Calculated properties

1. Ta4V2C3 in P3m1: PET-OMAD-S (machine-learned potential) shear modulus (Hill average) 101.0 GPa, Young's modulus (Hill average) 263.7 GPa, elastic constant C11 426.4 GPa, elastic constant C12 115.6 GPa, elastic constant C13 136.4 GPa, elastic constant C33 403.6 GPa